Compound & Symmetry & Theory & N(E$_F$) [per eV per atom] \\
\hline
NbTaGe$_2$As$_6$ & #12 & r2SCAN+rVV10 & 0.04 \\